Computed values

Zn<sub>4</sub>Ga<sub>2</sub>Te<sub>5</sub> (space group #141), gap: HSE06, wavelength: 918, thickness: 500 / an independent-particle absorption spectrum (r²SCAN+rVV10, shifted to HSE06's gap) / calculated absorption onset relative to the band gap: 0.80 eV / n at 918 nm: 3.10 / refractive-index anisotropy at 918 nm: 0.079
SrYNO (space group P4/mmm) / r2SCAN meta-GGA / mean atomic volume: 16 Å³/atom
Ag<sub>3</sub>SeI (space group #4) / r²SCAN+rVV10 / ΔH<sub>f</sub>: -0.2 eV/atom
VCoRhCu (space group #216) / r2SCAN meta-GGA / density of states at the Fermi energy: 0.45 per eV per atom
Cu<sub>2</sub>CdGeTeSSe<sub>2</sub> (space group #8) / PET-MAD-S 1.6 (machine-learned potential) / mean atomic volume: 24 Å³/atom
bcc Ta / r2SCAN meta-GGA / shear modulus: 66 GPa / E: 180 GPa; vs expt.: shear modulus 68.9 GPa, Young's modulus 186 GPa (wire)
Cs<sub>2</sub>TlP (space group #44) / r²SCAN+rVV10 / avg. Bader vol. (Cs): 42.5 Å3 / avg. Bader vol. (Tl): 45.8 Å3 / avg. Bader vol. (P): 37.2 Å3
GaAl<sub>2</sub>N<sub>3</sub> (space group #157), (10-10) surface, 4.7 Å film / sX-LDA / conduction band minimum below the vacuum level: 3.7 eV